First-principles data

Calculations on xenon [Fmmm] with HSE06+D3 yield a density of 2.774 g/cm³, a mean distance to the nearest neighbour of 4.510 Å, a lattice constant a of 4.722 Å, a lattice constant b of 7.881 Å, a lattice constant c of 16.89 Å and a shortest distance from Xe to another atom of 4.510 Å. As measured, Xe (solid, Fm-3m) has a density of 3.78 g/cm³ (solid, cryogenic).

With r2SCAN with HSE06 band edges, we obtain for F at the O position (F$_{O}$) in zinc orthotitanate [P4$_{3}$22] (Wyckoff 8d, x = 0.02, y = 0.26, z = 0.25, optimal growth conditions for forming this defect) (remark: further charges may be stable) a formation energy with Fermi level at valence band top (charge +1) of -2.92 eV and a formation energy with Fermi level at valence band top (charge 0) of 0.62 eV.

Calculations on Ba$_{2}$KSbO [P4/mmm] with DFT-PBEsol yield an elastic constant C33 of 79.09 GPa, an elastic constant C44 of 24.96 GPa, a Poisson's ratio (Hill average) of 0.225, a longitudinal speed of sound in a polycrystal of 3.898 km/s, a transverse speed of sound in a polycrystal of 2.321 km/s and an elastic Debye temperature of 247.1 K.

With r2SCAN with HSE06 band edges, we obtain for Cl on O's site in gamma-BiB3O6 [P21/c] (site 4e at 0.23 0.58 0.94) (remark: further charges may be stable) a zero phonon line (hole capture at charge 0) of 3.88 eV, a relaxation energy (hole capture at charge 0) of 1.19 eV, a mean phonon energy (hole capture at charge 0) of 57 meV, a lower bound on the Huang Rhys factor (hole capture at charge 0) of 20.8, a classical barrier to nonradiative capture (hole capture at charge 0) of 1.51 eV and an emission peak if radiative (hole capture at charge 0) of 2.69 eV.

With DFT-r2SCAN, we obtain for ZrHf$_{7}$O$_{16}$ [P$\bar{1}$] (at 600 kelvin) a frequency below which heat is carried (50%) of 67 cm-1 and a frequency below which heat is carried (90%) of 352 cm-1.

With PET-OMat-S (machine-learned potential), we obtain for AlHf$_{5}$C$_{2}$ [P$\bar{6}$m2] an elastic constant C44 of 63.29 GPa, a Poisson's ratio (Hill average) of 0.244, a longitudinal speed of sound in a polycrystal of 4.513 km/s, a transverse speed of sound in a polycrystal of 2.624 km/s and an elastic Debye temperature of 334.9 K.

With DFT-r2SCAN, we obtain for V8Cr2Ir [C2/m] a calculated band gap of 0.00 eV.

With DFT-r2SCAN, we obtain for Os$_{3}$Sc$_{2}$Pa [P$\bar{3}$m1] a states at Fermi level with spin-orbit coupling of 0.31 per eV per atom.

With r2SCAN+rVV10, we obtain for BaNaAs$_{2}$ [Pnma] an interband ε2 (3 eV) of 11 and an interband ε2 (5 eV) of 7.7.

Calculations on TlCo$_{2}$Lu [Pmma] (double counting: fixed, kelvin: 600) with PBEsol+DMFT at 600 K with a fixed double counting, paramagnetic yield a paramagnet's gap by DMFT of 0.0 eV, a mass enhancement by DMFT of 2.40, an electronic heat capacity coefficient γ by DMFT, per formula unit of 54.1 mJ/(mol K²), a paramagnet's largest lasting local moment along one axis by DMFT of 0.95 μB and a largest instantaneous local moment along one axis by DMFT of 1.64 μB.

With DFT-r2SCAN, we obtain for RuNb$_{5}$ [P4/mmm] (ε = +1.6% along [100], all other strain components zero) (remark: without LO-TO splitting) a highest zone-center phonon frequency of 243 cm⁻¹.

Calculations on Ba$_{2}$F$_{5}$ [Ibam] with DFT-r2SCAN yield a net magnetic moment of 0.14 μB per atom.

With DFT-r2SCAN, we obtain for Gd2CCl [R-3m] a resistivity times mean free path along worst axis of 57.1 ×10⁻¹⁶ Ω m² and a spin polarisation of current of 15 %.

Calculations on Ca$_{2}$Ba$_{3}$Ge$_{2}$N$_{6}$ [C2/c] with DFT-r2SCAN yield a highest polar longitudinal frequency of 740 cm-1.

With r2SCAN with HSE06 band edges, we obtain for interstitial Mg in MgP2O6 [C2/c] (in the growth that favours it most) (remark: further charges may be stable) a formation energy with Fermi level in mid gap of 3.23 eV.

With DFT-r2SCAN, we obtain for Pd5Te7 [C2/m] a states at the Fermi level of 0.51 per eV per atom.

With DFT-r2SCAN, we obtain for BeCu [P2$_{1}$3] a formation energy of -0.03 eV per atom.

With r2SCAN+rVV10 with HSE06 band edges, we obtain for O on Sb's site in CdAl4Sb4S [R3m] (site 3a at 0 0 0.95, in the growth that favours it most) a formation energy with Fermi level in mid gap of 3.09 eV.

With DFT-HSE06, we obtain for a statistically disordered mixed crystal of CuSc$_{0.5}$Ga$_{0.5}$O$_{2}$ [R$\bar{3}$m] a calculated band gap of 3.08 eV.

Calculations on AlKSe$_{2}$ [I$\bar{4}$2d] with DFT (LDA) yield a mean electron effective mass of 0.24 electron masses.

Calculations on a Ba-on-Sc antisite defect (Ba$_{Sc}$) in Ba$_{2}$Sc$_{2}$B$_{4}$O$_{11}$ [C2/c] (site 4a: 0 0 0) with DD-RSH-CAM (remark: further charges may be stable) yield a transition level above valence band (0/-1) of 1.93 eV and a transition level below conduction band (0/-1) of 5.72 eV.

With DFT-r2SCAN, we obtain for Sn$_{2}$RhY$_{2}$ [C2/m] a colour CIELAB (L*) of 73, a colour CIELAB (a*) of 2, a colour CIELAB (b*) of 2 and a colour CIELAB (C*) of 3.

With r2SCAN+rVV10, we obtain for C2H8AuClN4S2 [C2/c] an energy above hull of 54 meV/atom, a cohesive energy of 3.91 eV/atom, a density of 2.96 g/cm³ and a formation energy with spin-orbit coupling of -0.316 eV/atom.

With DFT-r2SCAN, we obtain for PbSi5C6 [C222] a hole mass (harmonic mean over directions) of 0.489 m_e, a shear modulus (Hill average) of 165.6 GPa, a Young's modulus (Hill average) of 390.1 GPa, a Poisson's ratio (Hill average) of 0.178 and a longitudinal speed of sound in a polycrystal of 9.102 km/s.

With DFT-HSE06, we obtain for FeCsF$_{6}$ [R$\bar{3}$] a calculated least direct gap of 4.26 eV, a density of 3.43 g/cm³ and an energy above competing phases of -36 meV/atom.

With DFT-r2SCAN, we obtain for IrSc$_{3}$ [Cmcm] a reflectance (450 nm) of 42 %, a reflectance (550 nm) of 52 %, a reflectance (633 nm) of 53 % and a reflectance (650 nm) of 53 %.

Calculations on PbYbF5 [C2/c] with DFT-r2SCAN yield a distance to the next valence band of its spin of 0.00 eV and a distance to the valence top of the other spin of 0.53 eV.

Calculations on AlRa$_{2}$LiS$_{4}$ [P2$_{1}$/m] with r2SCAN+rVV10 yield an electrons per atom (filled shells, Al 3p) of 1.7, an electrons per atom (filled shells, S 3p) of 5.2 and a band centre from the valence band top (filled shells, S 3p) of -1.44 eV.

With DFT-r2SCAN, we obtain for Mg2CoIrAs2 [Ibam] a field gradient Vzz (Mg) of -1.44 ×10²¹ V/m², a field gradient's asymmetry (Mg) of 0.03, a quadrupole coupling size (Mg) of 6.95 MHz, a highest NQR line (Mg) of 2.09 MHz, a field gradient Vzz (Co) of -1.48 ×10²¹ V/m² and a field gradient's asymmetry (Co) of 0.91.

With DFT (LDA), we obtain for rock-salt YN [Fm-3m] a longitudinal speed of sound in a polycrystal of 7.669 km/s, a transverse speed of sound in a polycrystal of 4.693 km/s and an elastic Debye temperature of 639.0 K.

Calculations on a (101)-oriented surface of IrMo$_{5}$V$_{6}$ [Immm] with DFT-r2SCAN yield a surface energy of 3.28 J/m².

With r2SCAN+rVV10 with HSE06 band edges, we obtain for a Se vacancy defect (Vac$_{Se}$) in Mg$_{2}$P$_{2}$Se$_{6}$ [R$\bar{3}$] (at the chemical potential limit most favorable to the defect) (remark: further charges may be stable) a formation energy with Fermi level at valence band top (charge 0) of 1.01 eV.